Calculated properties

When a dilute Si solute in FePd2Se2 in Ibam is calculated with r2SCAN (remark: it replaces Se; with a chemical potential of -0.63 eV for the replaced atom), the heat of solution from its element is -0.84 eV.
When an isolated Sn impurity in Ti3W in Fm-3m is calculated with r2SCAN (remark: it replaces W; with a chemical potential of -0.11 eV for the replaced atom), the heat of solution from its element is -2.08 eV.
When an isolated Au impurity in hexagonal tungsten carbide in P-6m2 is calculated with r2SCAN (remark: it replaces W; with a chemical potential of -0.35 eV for the replaced atom), the heat of solution from its element is 5.27 eV.
When a dilute Ga solute in Hf2C in Fd-3m is calculated with r2SCAN (remark: it replaces C; with a chemical potential of -2.32 eV for the replaced atom), the heat of solution from its element is 1.91 eV.